Computed values

## cubic HfO2(111) covered by tetragonal Ag2BaGeS4(110)
r2SCAN+rVV10 results
work of separation W_sep: 0.55 J/m^2
smallest cross-interface atomic separation: 2.25 Å
interface dipole: -0.23 eV

## antifluorite Na2O(110) covered by CsCl-type ThTe(110)
r2SCAN+rVV10 results
remark: this method failed a lab check: work of separation
work of separation W_sep: 1.99 J/m^2

## orthorhombic Na2PtO2(001) covered by hexagonal YGa2(11-20)
r2SCAN+rVV10 results
remark: this method failed a lab check: work of separation
work of separation W_sep: 0.854 J/m^2

## rock-salt HgPo(110) covered by orthorhombic HfSi(110)
r2SCAN+rVV10 results
work of separation W_sep: 1.71 J/m^2
smallest cross-interface atomic separation: 2.69 Å